Calculated properties

When Sr4Zr3PbO12 (space group Im-3m) is calculated with BEEF-vdW, the lowest zone-center optical phonon frequency (negative if imaginary) is -165.2 cm-1. When La2Rh3Zn (space group R-3m) is calculated with PET-MAD-S 1.6 (machine-learned potential), the lowest zone-center optical phonon frequency (negative if imaginary) is 64.68 cm-1. When CdZn6O7 (space group R3m) is calculated with PET-OMAD-S (machine-learned potential), the lowest zone-center optical phonon frequency (negative if imaginary) is 32.22 cm-1, the lattice thermal conductivity (κxx + κyy + κzz)/3 at 300 K is 13.50 W/(m K), the basal-plane (⊥ c) lattice thermal conductivity at T = 300 K is 16.38 W/(m K), the lattice thermal conductivity κL along c at 300 K is 7.727 W/(m K) and the directionally averaged lattice thermal conductivity at 300 K without isotope scattering is 14.39 W/(m K). When tetra-auricupride (AuCu) (ε_[110] = +2%, uniaxial) is calculated with DFT-PBEsol, the lowest zone-center optical phonon frequency (negative if imaginary) is 145.0 cm-1. We ran DFT-PBEsol on KSbTe2 (space group R3m) and found that its lowest zone-center optical phonon frequency (negative if imaginary) is 75.97 cm-1. When AuRhO2 (space group P6_3/mmc) is calculated with hybrid DFT (HSE06), the lowest zone-center optical phonon frequency (negative if imaginary) is 48.71 cm-1. We ran hybrid DFT (HSE06) on ZrSi2C3 (space group Imm2) (ε_[010] = -3%, uniaxial) and found that its lowest zone-center optical phonon frequency (negative if imaginary) is 168.0 cm-1. When cubic strontium ferrate(IV) is calculated with MACE-MPA-0 (machine-learned potential), the lowest zone-center optical phonon frequency (negative if imaginary) is 129.6 cm-1. When InGa3AsBi3 (space group Amm2) is calculated with DFT (r2SCAN) (remark: doubtful), the lowest zone-center optical phonon frequency (negative if imaginary) is 30.75 cm-1. We ran DFT-PBEsol on YSc2InN (space group P4/mmm) ([110] axis strained by +1.5%, remaining dimensions unchanged) and found that its lowest zone-center optical phonon frequency (negative if imaginary) is 111.2 cm-1. When Ga2SnSi3O11 (space group P1) is calculated with r²SCAN+D3(BJ), the lowest zone-center optical phonon frequency (negative if imaginary) is 61.90 cm-1. When VPtS3Se (space group P3m1) is calculated with rVV10, the lowest zone-center optical phonon frequency (negative if imaginary) is 33.16 cm-1. We ran MACE-MPA-0 (machine-learned potential) on CoNi2Ga (space group P4/mmm) (ε_[001] = -3%, uniaxial) and found that its lowest zone-center optical phonon frequency (negative if imaginary) is 153.7 cm-1. When Sc2PSe (space group P4/mmm) is calculated with DFT-PBEsol, the lowest zone-center optical phonon frequency (negative if imaginary) is 113.5 cm-1, the basal-plane ρe-ph at 300 K is 17.23 μΩ·cm, the ρc (phonon-limited, 300 K) is 16.44 μΩ·cm, the λep is 0.297 and the conduction-electron mean free path at 300 K is 8.612 nm. When sanmartinite (zinc tungstate) is calculated with DFT-PBEsol, the lowest zone-center optical phonon frequency (negative if imaginary) is 87.31 cm-1. When MgCd3SeTe3 (space group P3m1) is calculated with DFT (LDA), the lowest zone-center optical phonon frequency (negative if imaginary) is 20.93 cm-1. We ran rVV10 on Ge3O4 (space group P2_1/c) and found that its lowest zone-center optical phonon frequency (negative if imaginary) is 95.80 cm-1. When Ba3Zn2O5 (space group Immm) is calculated with CHGNet 0.3.0 (machine-learned potential), the lowest zone-center optical phonon frequency (negative if imaginary) is -122.0 cm-1. When In3Al2P2As3 (space group R3m) is calculated with DFT (LDA), the lowest zone-center optical phonon frequency (negative if imaginary) is 35.56 cm-1. When Na2PbI4 (space group Cmmm) (biaxial ε∥ = -1.2%, (001) plane) is calculated with DFT (r2SCAN), the lowest zone-center optical phonon frequency (negative if imaginary) is 33.53 cm-1, the one-third of the trace of the high-frequency dielectric tensor is 4.053 and the mean long-wavelength refractive index is 2.013. When Ir4Cd4AlB (space group C2/m) is calculated with PET-OMAD-S (machine-learned potential), the lowest zone-center optical phonon frequency (negative if imaginary) is 51.89 cm-1. When Ti2AlC (space group R-3m) (-0.5% biaxial strain in the (11-20) plane) is calculated with DFT-PBEsol, the lowest zone-center optical phonon frequency (negative if imaginary) is 180.7 cm-1. When B5N3PAs (space group Imm2) ([001]–[100] shear strain: +2.25%) is calculated with GFN1-xTB (tight binding), the lowest zone-center optical phonon frequency (negative if imaginary) is 169.5 cm-1. When VFe2Ni (space group R-3m) is calculated with MACE-MPA-0 (machine-learned potential), the lowest zone-center optical phonon frequency (negative if imaginary) is -28.53 cm-1.